- Be2Co in Cmcm: r²SCAN root-mean-square Fermi velocity 5.01 10⁵ m/s
- AsGa2Ge2 in I41/amd: r²SCAN root-mean-square Fermi velocity 5.21 10⁵ m/s, plasma frequency along a 3.96 eV, plasma frequency along b 3.96 eV, plasma frequency along c 2.12 eV
- N2TaTi in P63/mmc: r²SCAN root-mean-square Fermi velocity 3.83 10⁵ m/s, plasma frequency along a 3.95 eV, plasma frequency along b 3.95 eV, plasma frequency along c 4.89 eV, ratio of the highest to the lowest plasma frequency 1.24